Calculated properties

Formula & Space group & Case & Method & Remark & Result \\
\hline
amorphous Hf$_{33.33}$O$_{66.67}$ & - & Br$_{\mathrm{i}}$ defect, avg. over sites & r²SCAN & the same calculation in HSE06 failed its lab check; a learned potential made the glass & donor level (+/0) above E$_{v}$ 1.56 eV; acceptor level (0/-) above E$_{v}$ 0.78 eV; transition level (+/-) above E$_{v}$ 1.17 eV \\
hexagonal lanthana & - & N$_{\mathrm{O}}$-Zr$_{\mathrm{La}}$ & PBE0 & the host may rearrange around N_O–Zr_La(+6); N_O–Zr_La(+6) may not be converged; the host may rearrange around N_O–Zr_La(+5); N_O–Zr_La(+5) may not be converged & transition level (6+/5+) above E$_{v}$ 1.49 eV \\
Sm$_{2}$O$_{2}$(CN$_{2}$) & P$\bar{3}$m1, #164 & O$_{\mathrm{N}}$ defect & r2SCAN with HSE06 band edges & 4f levels left out & transition level (+/-) above E$_{v}$ 3.06 eV; transition level (+/-) below E$_{c}$ 1.99 eV \\
Li$_{2}$ZnSnSe$_{4}$ & Pc, #7 & V$_{\mathrm{Sn}}$ defect & r2SCAN with HSE06 band edges & - & double donor level (2+/+) above E$_{v}$ 0.68 eV; double donor level (2+/+) below E$_{c}$ 1.89 eV; donor level (+/0) above E$_{v}$ 1.27 eV; donor level (+/0) below E$_{c}$ 1.31 eV; transition level (0/2-) above E$_{v}$ 1.99 eV; transition level (0/2-) below E$_{c}$ 0.58 eV \\
Zn$_{2}$TeSe & I$\bar{4}$2d, #122 & Ni$_{\mathrm{Zn}}$ defect & r2SCAN+rVV10 with HSE06 band edges & - & donor level (+/0) above E$_{v}$ 0.13 eV; donor level (+/0) below E$_{c}$ 2.15 eV; acceptor level (0/-) above E$_{v}$ 1.42 eV; acceptor level (0/-) below E$_{c}$ 0.86 eV \\
Sc(TeO$_{3}$)F & Pnna, #52 & Zr$_{\mathrm{Sc}}$ defect, Wyckoff 4c, x = 0.25, y = 0, z = 0.18 & r2SCAN with HSE06 band edges & - & donor level (+/0) above E$_{v}$ 3.27 eV; donor level (+/0) below E$_{c}$ 1.33 eV \\
4H-SiC & P63mc & P on Si's site next to interstitial O & HSE06 & at or just beyond a band edge in HSE06 & double donor level (2+/+) above E$_{v}$ -0.02 eV; double donor level (2+/+) below E$_{c}$ 3.16 eV \\
Ga$_{7}$BN$_{8}$ & Cm, #8 & C$_{\mathrm{N}}$ defect, Wyck. 4b, frac. coords. 0.08 0.28 0.53 & HSE06 & - & acceptor level (0/-) above E$_{v}$ 1.10 eV; acceptor level (0/-) below E$_{c}$ 2.33 eV \\
Mg$_{3}$Al$_{2}$Si$_{3}$O$_{12}$ & Ia$\bar{3}$d, #230 & Sc$_{\mathrm{Mg}}$ defect & HSE06 & - & donor level (+/0) above E$_{v}$ 5.81 eV; donor level (+/0) below E$_{c}$ 1.24 eV \\
Cu$_{2}$HgSiTe$_{3}$Se & Cm, #8 & V$_{\mathrm{Hg}}$ defect & HSE06 & - & acceptor level (0/-) above E$_{v}$ 0.02 eV; acceptor level (0/-) below E$_{c}$ 0.68 eV; double acceptor level (-/2-) above E$_{v}$ 0.08 eV; double acceptor level (-/2-) below E$_{c}$ 0.62 eV \\
Bi$_{2}$TeS$_{2}$ & R3m, #160 & N$_{\mathrm{S}}$ defect, Wyckoff site 3a, x = 0, y = 0, z = 0.83 & r2SCAN+rVV10 with HSE06 band edges & - & transition level (3+/-) above E$_{v}$ 0.28 eV; transition level (3+/-) below E$_{c}$ 0.87 eV \\
MgPdPt$_{2}$O$_{6}$ & Cmmm, #65 & Fe$_{\mathrm{Mg}}$ defect & DD-RSH-CAM & - & donor level (+/0) above E$_{v}$ 1.23 eV; donor level (+/0) below E$_{c}$ 1.41 eV \\
HgCd$_{7}$Te$_{8}$ & F$\bar{4}$3m, #216 & Cd$_{\mathrm{i}}$ defect & r2SCAN+rVV10 with HSE06 band edges & further charges may be stable & double donor level (2+/+) above E$_{v}$ 1.24 eV; double donor level (2+/+) below E$_{c}$ 0.04 eV; donor level (+/0) above E$_{v}$ 1.27 eV; donor level (+/0) below E$_{c}$ 0.01 eV \\
BaThBr6 & Pmma & Ba on Th's site & r2SCAN+rVV10 with HSE06 band edges & further charges may be stable & double acceptor level (-/2-) above E$_{v}$ 1.11 eV; double acceptor level (-/2-) below E$_{c}$ 2.88 eV \\
AgCuHgSiS$_{4}$ & I$\bar{4}$, #82 & F$_{\mathrm{S}}$ defect & r2SCAN with HSE06 band edges & - & transition level (+/-) above E$_{v}$ 1.16 eV; transition level (+/-) below E$_{c}$ 0.30 eV \\
HfZr$_{3}$O$_{8}$ & P1, #1 & V$_{\mathrm{Zr}}$ defect, Wyckoff site 1a, x = 0.0, y = 0.5, z = 0.56 & r2SCAN with HSE06 band edges & - & donor level (+/0) above E$_{v}$ 0.88 eV; donor level (+/0) below E$_{c}$ 4.66 eV; acceptor level (0/-) above E$_{v}$ 1.51 eV; acceptor level (0/-) below E$_{c}$ 4.03 eV; double acceptor level (-/2-) above E$_{v}$ 1.72 eV; double acceptor level (-/2-) below E$_{c}$ 3.82 eV \\